Computed values

r2SCAN, of the electrons alone, at long wavelengths predicts that triclinic Cs₆Lu₈O₁₂(O₂)₃ (space group P1̄) has a refractive index n of 1.860 and a birefringence Δn of 0.072.